LDA run on tetragonal CuGa2PS2 in I-4m2, #119 finished: lowest optical phonon at the zone centre (negative if imaginary) = 78.40 cm⁻¹